Compound, Space group, System, Functional, Remark, Result
FeCd2, Cmcm, -, SevenNet-0 (machine-learned potential), without LO-TO splitting, highest zone-center phonon 181 cm⁻¹
NpPuO5, C2/c, -, r2SCAN, -, magnetic moment 0.71 μB per atom
Zn3RuMg2, R-3m, -, r2SCAN, -, field gradient Vzz (Mg) 1.90 ×10²¹ V/m²; field gradient's asymmetry (Mg) 0.00; quadrupole coupling size (Mg) 9.16 MHz; highest NQR line (Mg) 2.75 MHz; field gradient Vzz (Ru) -4.39 ×10²¹ V/m²; field gradient's asymmetry (Ru) 0.00
Hg2OI, C2/c, at 300 K, r2SCAN+rVV10, -, median speed (heat carriers along the best direction) 0.81 km/s; median lifetime (heat carriers along the best direction) 3.3 ps